Computed values

Within DFT-LDA, NiMg (space group Pm-3m) is found to have a conventional cell volume of 26.43 Å³ and a number of formula units Z of 1. Within GGA-PBEsol, Mg3Sb2 (space group Pn-3m) is found to have a conventional cell volume (Z = 2) of 288.8 Å³. Within r2SCAN+U, K3FeOs2O9 (space group P-3m1) is found to have a conventional cell volume (15 atoms) of 178.0 Å³. Y6As5 (space group C2/m) was studied in r²SCAN, where its conventional cell volume (22 atoms) equals 578.6 Å³. Within PET-MAD-S 1.6 (machine-learned potential), WCu (space group P4/nmm) is found to have a conventional cell volume of 56.43 Å³ and a number of atoms in the cell of 4. TiTaWPt (space group F-43m) was studied in HSE, where its conventional cell volume equals 256.7 Å³ and its number of atoms in the cell equals 16. Within r²SCAN, CaLa2In2 (space group P4/mbm) is found to have a conventional cell volume of 338.0 Å³ and a number of formula units Z of 2. VO2(M1) (space group P21/c) was studied in r²SCAN, where its conventional cell volume equals 116.6 Å³, its number of atoms in the cell equals 12 and its volume per atom equals 9.720 Å³. LaNi3Cu2 (space group Cmmm) was studied in r²SCAN, where its conventional cell volume equals 173.1 Å³ and its number of atoms in the cell equals 12. Within PET-MAD-S 1.6+D3(BJ) (machine-learned potential), HfZr3O8 (space group Amm2) is found to have a conventional cell volume of 267.5 Å³ and a number of formula units Z of 2. Within PET-OMat-S (machine-learned potential), La2Cu2In (space group Immm) is found to have a conventional cell volume (10 atoms) of 239.8 Å³. Within r²SCAN, SrCaO2 (space group P4/mmm) is found to have a conventional cell volume of 62.32 Å³ and a number of formula units Z of 1. Within PBEsol+D3, cubic GaAs is found to have a conventional cell volume of 182.3 Å³ and a number of atoms in the cell of 8. LaUCl6 (space group P-6) was studied in r2SCAN+U, where its conventional cell volume equals 214.0 Å³ and its number of atoms in the cell equals 8. Within r²SCAN, ScTiNi (space group Pnma) is found to have a conventional cell volume of 200.7 Å³, a number of formula units Z of 4 and a volume per atom of 16.73 Å³. IrRhCuGa (space group F-43m) was studied in r²SCAN, where its conventional cell volume (16 atoms) equals 211.1 Å³. Within r²SCAN, V2ZnC MAX phase is found to have a conventional cell volume (Z = 2) of 94.80 Å³. Y3Sc2AlN6 (space group Cmmm) was studied in PET-OMAD-S (machine-learned potential), where its conventional cell volume equals 301.3 Å³, its number of formula units Z equals 2 and its volume per atom equals 12.55 Å³. In3Ga2P5 (space group R3m) was studied in GGA-PBEsol, where its conventional cell volume (hexagonal axes) equals 697.7 Å³, its number of formula units Z equals 3 and its volume per atom equals 23.26 Å³. Within HSE, CuAu-ordered InGaP2 (space group P-4m2) is found to have a conventional cell volume of 91.68 Å³, a number of formula units Z of 1 and a volume per atom of 22.92 Å³. Li4Mg7Co2Ni12Cu4Bi16 (space group R-3m) was studied in r²SCAN, where its conventional cell volume (hexagonal axes, Z = 3) equals 2668 Å³. Ga3Se4 (space group C2/m) was studied in r2SCAN+rVV10, where its conventional cell volume equals 730.0 Å³ and its number of atoms in the cell equals 28. Tl2Zn2Si8O19 (space group C2) was studied in r²SCAN, where its conventional cell volume (Z = 2) equals 845.1 Å³. Within GGA-PBEsol, HfFeCoSi (space group P4222) is found to have a conventional cell volume (16 atoms) of 202.5 Å³.